Computed values

Pt2CuAu (#12) by r2SCAN → EFG tensor eigenvalue Vzz for Cu -1.47 ×10²¹ V/m², quadrupole asymmetry parameter for copper 0.35, modulus of the copper nuclear quadrupole coupling e²Qq/h 7.83 MHz, max. NQR freq. (Cu) 4.00 MHz
Y6GeS4 (#63) by r2SCAN → EFG tensor eigenvalue Vzz for Ge -9.25 ×10²¹ V/m², quadrupole asymmetry parameter for germanium 0.85, modulus of the germanium nuclear quadrupole coupling e²Qq/h 43.9 MHz, max. NQR freq. (Ge) 6.86 MHz
Sc8Co2Bi (#12) by r2SCAN → EFG tensor eigenvalue Vzz for Co 4.22 ×10²¹ V/m², quadrupole asymmetry parameter for cobalt 0.73, modulus of the cobalt nuclear quadrupole coupling e²Qq/h 42.8 MHz, max. NQR freq. (Co) 8.65 MHz, EFG tensor eigenvalue Vzz for Bi 24.2 ×10²¹ V/m², quadrupole asymmetry parameter for bismuth 0.29
Sr3Ir4Zn4 (#217) by r2SCAN → EFG tensor eigenvalue Vzz for Sr -10.0 ×10²¹ V/m², quadrupole asymmetry parameter for strontium 0.00, modulus of the strontium nuclear quadrupole coupling e²Qq/h 73.8 MHz, max. NQR freq. (Sr) 12.3 MHz, EFG tensor eigenvalue Vzz for Zn -9.33 ×10²¹ V/m², quadrupole asymmetry parameter for zinc 0.00
SrLa3Mn4O12 (Im-3m) by r²SCAN+U → EFG tensor eigenvalue Vzz for Sr 0.00 ×10²¹ V/m², EFG tensor eigenvalue Vzz for La 3.13 ×10²¹ V/m², quadrupole asymmetry parameter for lanthanum 0.00, modulus of the lanthanum nuclear quadrupole coupling e²Qq/h 15.6 MHz, max. NQR freq. (La) 3.34 MHz, EFG tensor eigenvalue Vzz for Mn 0.39 ×10²¹ V/m²
Cs2AuO2 (#139) by r²SCAN+rVV10 → EFG tensor eigenvalue Vzz for Cs 5.67 ×10²¹ V/m², modulus of the cesium nuclear quadrupole coupling e²Qq/h 0.470 MHz
YZrPt6 (#123) by r2SCAN → EFG tensor eigenvalue Vzz for Y 0.92 ×10²¹ V/m², quadrupole asymmetry parameter for yttrium 0.00, EFG tensor eigenvalue Vzz for Zr -1.06 ×10²¹ V/m², quadrupole asymmetry parameter for zirconium 0.00, modulus of the zirconium nuclear quadrupole coupling e²Qq/h 4.50 MHz, max. NQR freq. (Zr) 1.35 MHz
Sc3PdC (Imma) by r2SCAN → EFG tensor eigenvalue Vzz for Pd 6.11 ×10²¹ V/m², quadrupole asymmetry parameter for palladium 0.95, modulus of the palladium nuclear quadrupole coupling e²Qq/h 97.6 MHz, max. NQR freq. (Pd) 26.0 MHz, EFG tensor eigenvalue Vzz for C 0.09 ×10²¹ V/m², quadrupole asymmetry parameter for carbon 0.80
LaPd6As4 (#187) by r2SCAN → EFG tensor eigenvalue Vzz for La -6.38 ×10²¹ V/m², quadrupole asymmetry parameter for lanthanum 0.00, modulus of the lanthanum nuclear quadrupole coupling e²Qq/h 31.8 MHz, max. NQR freq. (La) 6.81 MHz
CaGeF6 (P312) by r2SCAN → EFG tensor eigenvalue Vzz for Ca -1.25 ×10²¹ V/m², quadrupole asymmetry parameter for calcium 0.00, modulus of the calcium nuclear quadrupole coupling e²Qq/h 1.24 MHz, max. NQR freq. (Ca) 0.265 MHz, EFG tensor eigenvalue Vzz for Ge -0.68 ×10²¹ V/m², quadrupole asymmetry parameter for germanium 0.00
BaPdAgAu (#160) by r2SCAN → EFG tensor eigenvalue Vzz for Ba -11.1 ×10²¹ V/m², quadrupole asymmetry parameter for barium 0.00, modulus of the barium nuclear quadrupole coupling e²Qq/h 63.4 MHz, max. NQR freq. (Ba) 31.7 MHz, EFG tensor eigenvalue Vzz for Pd 10.3 ×10²¹ V/m², quadrupole asymmetry parameter for palladium 0.00
Y3RhIr2Zn3 (#189) by r2SCAN → EFG tensor eigenvalue Vzz for Y 3.82 ×10²¹ V/m², quadrupole asymmetry parameter for yttrium 0.97, EFG tensor eigenvalue Vzz for Rh -3.05 ×10²¹ V/m², quadrupole asymmetry parameter for rhodium 0.00, EFG tensor eigenvalue Vzz for Zn -2.08 ×10²¹ V/m², quadrupole asymmetry parameter for zinc 0.01